Calculated properties

GeSb2S4 (space group R3m, #160); revTPSS (remark: doubtful: it includes the strain energy of another functional's geometry); ΔE relative to I-4m2: -34.06 meV/atom